First-principles data

| Formula | Symmetry | Functional | Result |
|---|---|---|---|
| CaAu<sub>2</sub>ZnGa | I-4m2, #119 | r2SCAN | E<sub>hull</sub> 15 meV atom⁻¹; E<sub>coh</sub> 3.21 eV per atom; DOS(E<sub>F</sub>) 0.45 per eV per atom; unrenormalized Sommerfeld coefficient γ<sub>0</sub> 5.30 mJ/(mol K²); mass density 9.36 g/cc; ΔH<sub>f</sub> (incl. SOC) -0.584 eV per atom |
| V<sub>2</sub>Si | I4/mcm, #140 | PBEsol+DMFT | Sommerfeld coefficient γ 10.086 mJ/(mol K²) |